Computed values

compound, space group, system, expt., method, remark, result
rhombohedral intermetallic La2Co, R-3m, -, -, r²SCAN, -, energy above hull (E_hull) 95 meV/atom; atomisation energy per atom 4.16 eV per atom; electronic density of states at the Fermi level N(E_F) 1.08 per eV per atom; band-structure Sommerfeld coefficient γ_band 7.65 mJ/(mol K²); density 6.33 g/cc
GaAlO2, R-3m, -, -, r²SCAN, -, constant-volume heat capacity at 50 K 9.2 J/(mol K); constant-volume heat capacity at 100 K 24.8 J/(mol K); constant-volume heat capacity at 200 K 52.8 J/(mol K); constant-volume heat capacity at 298 K 71.2 J/(mol K); constant-volume heat capacity at 600 K 90.8 J/(mol K); constant-volume heat capacity at 1000 K 96.4 J/(mol K)
hexagonal Fe5Si (iron silicide), P-62m, ε_biax = -0.5% in the (0001) plane, -, PBEsol+DMFT, -, electronic specific heat coefficient 55.362 mJ/(mol K²)
monoclinic AgPb2NpO8 (silver lead neptunium oxide), C2/m, -, -, r²SCAN, -, energy above hull (E_hull) 58 meV/atom; atomisation energy per atom 4.43 eV per atom; electronic density of states at the Fermi level N(E_F) 0.10 per eV per atom; band-structure Sommerfeld coefficient γ_band 2.8 mJ/(mol K²); density 8.54 g/cc; E_form (SOC) -1.447 eV per atom
tetragonal intermetallic VPd6Sn, P4/mmm, -, -, r²SCAN, -, energy above hull (E_hull) 3 meV/atom; atomisation energy per atom 4.45 eV per atom; electronic density of states at the Fermi level N(E_F) 0.39 per eV per atom; band-structure Sommerfeld coefficient γ_band 7.36 mJ/(mol K²); density 10.96 g/cc; E_form (SOC) -0.382 eV per atom
orthorhombic WFeB3 (tungsten iron boride), Cmcm, -, -, r²SCAN, -, energy above hull (E_hull) 139 meV/atom; atomisation energy per atom 6.43 eV per atom; electronic density of states at the Fermi level N(E_F) 0.34 per eV per atom; band-structure Sommerfeld coefficient γ_band 3.95 mJ/(mol K²); density 10.69 g/cc; E_form (SOC) -0.172 eV per atom
Ca2FeGaO5, Pnma, -, -, r²SCAN+U, -, vibrational entropy at 50 K 9.0 J/(mol K); vibrational entropy at 100 K 40.5 J/(mol K); vibrational entropy at 200 K 116.1 J/(mol K); vibrational entropy at 298 K 180.9 J/(mol K); vibrational entropy at 600 K 317.7 J/(mol K); vibrational entropy at 1000 K 428.4 J/(mol K)
"melt-quenched amorphous Se-Ge-Sn (26 at.% Ge and 5 at.% Sn, balance Se)", -, -, -, r²SCAN+rVV10, a learned potential made the glass, vibrational entropy at 300 K 4.86 k_B per atom; ZPVE 27.9 meV/atom
"melt-quenched amorphous C-B (35 at.% B, balance C, mass density 2.583 g cm⁻³)", -, -, -, r²SCAN+rVV10, a learned potential made the glass, vibrational entropy at 300 K 0.707 k_B per atom; ZPVE 146 meV/atom
La2NiCuGe2, P-6m2, -, -, r²SCAN, -, energy above hull (E_hull) 9 meV/atom; atomisation energy per atom 4.77 eV per atom; electronic density of states at the Fermi level N(E_F) 0.41 per eV per atom; band-structure Sommerfeld coefficient γ_band 5.76 mJ/(mol K²); density 6.96 g/cc
monoclinic Sc2Mn3Si4 (scandium manganese silicide), P21/c, -, -, r²SCAN, -, energy above hull (E_hull) 9 meV/atom; atomisation energy per atom 4.63 eV per atom; electronic density of states at the Fermi level N(E_F) 0.46 per eV per atom; band-structure Sommerfeld coefficient γ_band 9.81 mJ/(mol K²); density 4.66 g/cc
monoclinic Ca2CoGe2 (calcium cobalt germanide), C2/m, -, -, r²SCAN, -, energy above hull (E_hull) 77 meV/atom; atomisation energy per atom 3.86 eV per atom; electronic density of states at the Fermi level N(E_F) 0.34 per eV per atom; band-structure Sommerfeld coefficient γ_band 4.05 mJ/(mol K²); density 4.51 g/cc
orthorhombic Zr6Si (zirconium silicide), Fmmm, -, -, "PET-MAD, harmonic, at constant volume, on a structure that the potential relaxed and DFT didn't", -, harmonic heat capacity at 298 K by a learned potential 164.5 J/(mol K)
orthorhombic intermetallic Hf3NbRu3Co, Amm2, -, -, PBEsol+DMFT, -, electronic specific heat coefficient 25.280 mJ/(mol K²)
Hf4BN3, Pm-3m, -, -, "r²SCAN, harmonic, at constant volume", -, harmonic heat capacity C_V at 298 K (r2SCAN) 156.0 J/(mol K)
tetragonal Ti4SiP, P4/mcc, -, -, r²SCAN, -, energy above hull (E_hull) 71 meV/atom; atomisation energy per atom 5.36 eV per atom; electronic density of states at the Fermi level N(E_F) 0.46 per eV per atom; band-structure Sommerfeld coefficient γ_band 6.54 mJ/(mol K²); density 4.63 g/cc
monoclinic Cu2ZnSnTe3Se, Cm, -, -, r²SCAN+rVV10, -, constant-volume heat capacity at 50 K 84.0 J/(mol K); constant-volume heat capacity at 100 K 148.0 J/(mol K); constant-volume heat capacity at 200 K 184.0 J/(mol K); constant-volume heat capacity at 298 K 192.0 J/(mol K); constant-volume heat capacity at 600 K 197.6 J/(mol K); constant-volume heat capacity at 1000 K 199.2 J/(mol K)
(100) tetragonal intermetallic Zr2PtNi2 surface, P4/mbm, film thickness 3.4 Å, -, PBEsol+DMFT, -, electronic specific heat coefficient 14.000 mJ/(mol K²)
cubic intermetallic Sc2RhPt, Fm-3m, -, -, r²SCAN, -, energy above hull (E_hull) 21 meV/atom; atomisation energy per atom 5.97 eV per atom; electronic density of states at the Fermi level N(E_F) 0.54 per eV per atom; band-structure Sommerfeld coefficient γ_band 5.04 mJ/(mol K²); density 9.40 g/cc; E_form (SOC) -1.164 eV per atom
tetragonal BaNiGe (barium nickel germanide), P4/nmm, -, -, PBEsol+DMFT, -, electronic specific heat coefficient 5.430 mJ/(mol K²)
monoclinic V2Se3 (vanadium selenide), P21/m, -, -, r²SCAN, -, energy above hull (E_hull) 12 meV/atom; atomisation energy per atom 4.38 eV per atom; electronic density of states at the Fermi level N(E_F) 0.04 per eV per atom; band-structure Sommerfeld coefficient γ_band 0.45 mJ/(mol K²); density 5.62 g/cc
tetragonal Ga2AlBN4, P-42m, -, -, PET-OMAD-S (machine-learned potential), -, lowest optical phonon frequency at Γ (imaginary shown as negative) 190.8 cm-1; linear CTE α_avg (300 K) 3.386 10⁻⁶/K; Grüneisen γ(300 K) 0.831; C_P(T = 300 K) 124.88 J/(mol K); absolute entropy at 298.15 K 96.16 J/(mol K)
Ti2FeNiSb2, R3m, -, -, r²SCAN, -, constant-volume heat capacity at 50 K 24.6 J/(mol K); constant-volume heat capacity at 100 K 76.2 J/(mol K); constant-volume heat capacity at 200 K 123.0 J/(mol K); constant-volume heat capacity at 298 K 136.8 J/(mol K); constant-volume heat capacity at 600 K 146.4 J/(mol K); constant-volume heat capacity at 1000 K 148.2 J/(mol K)
naquite (FeSi), -, -, "Sommerfeld coefficient = 5.1 mJ/(mol K²) (cubic, linear term below 0.1 K, from defect-induced carriers), density = 6.1 g/cm³ (cubic, 298 K)", r²SCAN, -, energy above hull (E_hull) 0.0 meV/atom; atomisation energy per atom 4.94 eV per atom; electronic density of states at the Fermi level N(E_F) 0.33 per eV per atom; band-structure Sommerfeld coefficient γ_band 1.54 mJ/(mol K²); density 6.35 g/cc